Computed values

LDA predicts that Cd4SeSPo2 in Aem2 (remark: doubtful: it includes the strain energy of another functional's geometry) has an E − E(I-4 ordering) of 1.154 meV per atom.